Crystal & Symmetry & Method & Vibrational free energy (50 K) [meV/atom] & Vibrational free energy (100 K) [meV/atom] & Vibrational free energy (200 K) [meV/atom] & Vibrational free energy (298 K) [meV/atom] & Vibrational free energy (600 K) [meV/atom] & Vibrational free energy (1000 K) [meV/atom] \\
\hline
Y2Te5O13 & P-1 & r2SCAN+rVV10 & 61 & 59 & 47 & 28 & -70 & -255 \\
L21 ScNi$_2$Al & - & r2SCAN meta-GGA & 37 & 35 & 20 & -5 & -124 & -341 \\
Bi$_2$TeO$_6$ & P2$_1$/c & r2SCAN meta-GGA & 62 & 59 & 46 & 26 & -73 & -260 \\
BaFeSn$_2$F$_8$ & P$\bar{1}$ & r2SCAN+U & 36 & 33 & 14 & -14 & -143 & -372 \\